According to PET-MAD-S 1.6 (machine-learned potential), CuAu-ordered InGaSb2 has a unit-cell volume of 127.7 Å³ and a number of atoms in the cell of 4.
At the r²SCAN level, strontium magnesium oxide (SrMg4O5) [No. 11] shows a unit-cell volume of 462.8 Å³ and a number of atoms in the cell of 40.
According to r²SCAN, platinum digermanide (PtGe2) [No. 225] has a unit-cell volume (Z = 4) of 217.8 Å³ and a volume per atom of 18.15 Å³.
According to r2SCAN+rVV10, VO(PO4) [P4/n] has a unit-cell volume (14 atoms) of 157.6 Å³.
According to r²SCAN, rubidium platinum arsenide (Rb2PtAs2) [No. 63] has a unit-cell volume (Z = 4) of 619.6 Å³.
According to r²SCAN, lanthanum palladium germanide (La3Pd7Ge2) [No. 139] has a unit-cell volume of 485.0 Å³ and a number of formula units Z of 2.
At the r2SCAN+rVV10 level, LaLuO3 [P63/mmc] shows a unit-cell volume of 160.6 Å³ and a number of formula units Z of 2.
At the PET-MAD-S 1.6 (machine-learned potential) level, intermetallic TaWMo [No. 42] shows a unit-cell volume of 197.6 Å³ and a number of atoms in the cell of 12.
According to rev-vdW-DF2, PbSnCS [R3m] has a unit-cell volume (hexagonal axes, 12 atoms) of 291.6 Å³ and a volume per atom of 24.30 Å³.
At the r²SCAN level, TiRhZn [P-3m1] shows a unit-cell volume of 86.58 Å³ and a number of formula units Z of 2.
According to r²SCAN, Li2BaGeSe2S2 [No. 5] has a unit-cell volume of 388.2 Å³ and a number of atoms in the cell of 16.
At the GGA-PBEsol level, scandium titanium oxide (Sc2Ti2O7) [No. 227] shows a unit-cell volume (88 atoms) of 932.4 Å³ and a volume per atom of 10.60 Å³.
According to r²SCAN, intermetallic TiPd8Zn2 [No. 71] has a unit-cell volume (Z = 2) of 330.0 Å³.
According to LDA, cesium rubidium telluride (CsRbTe) [No. 216] has a unit-cell volume (Z = 4) of 604.8 Å³ and a volume per atom of 50.40 Å³.
At the GGA-PBEsol level, thallium gold telluride (Tl4Au5Te4) [No. 12] shows a unit-cell volume of 731.4 Å³ and a number of atoms in the cell of 26.
According to r2SCAN+U, barium thorium titanium oxide (BaThTi2O6) [No. 13] has a unit-cell volume of 258.4 Å³, a number of atoms in the cell of 20 and a volume per atom of 12.92 Å³.
According to r2SCAN+rVV10, InNbI8 [Cmcm] has a unit-cell volume of 1652 Å³, a number of atoms in the cell of 40 and a volume per atom of 41.31 Å³.
According to optB88-vdW, magnesium zinc antimonide (Mg2ZnSb2) [No. 156] has a unit-cell volume of 126.5 Å³ and a number of formula units Z of 1.
At the HSE06 level, BeTiGe3O9 [No. 12] shows a unit-cell volume of 527.5 Å³ and a number of formula units Z of 4.
At the GGA-PBEsol level, iron tin germanide (Fe10SnGe) [No. 12] shows a unit-cell volume of 281.0 Å³ and a number of formula units Z of 2.
According to r2SCAN+U, Li3MnV(PO4)3 [No. 2] has a unit-cell volume of 457.6 Å³, a number of formula units Z of 2 and a volume per atom of 11.44 Å³.
According to optB86b-vdW, alpha-pentatantalum trisilicide [No. 140] has a unit-cell volume of 506.6 Å³, a number of atoms in the cell of 32 and a volume per atom of 15.83 Å³.
At the r2SCAN+rVV10 level, Mo2Te3S [No. 8] shows a unit-cell volume of 574.6 Å³ and a number of atoms in the cell of 24.
According to r2SCAN+rVV10, KTlGa2Te3 [C2/m] has a unit-cell volume (Z = 4) of 948.9 Å³ and a volume per atom of 33.89 Å³.